Li2BaGeS4 [I-42m, tetragonal] by HSEsol → net magnetic moment 0.00 μB/formula unit
TiVPtSe6 [Cm] by r2SCAN+D3(BJ) (remark: another spin order may be lower) → net magnetic moment 1.04 μB/formula unit
Sr2BrClF2 [Pmma, orthorhombic] by DFT (PBE) → net magnetic moment 0.00 μB/formula unit
V2CoP2 [Pnnm] by DFT (PBE) → net magnetic moment 0.00 μB/formula unit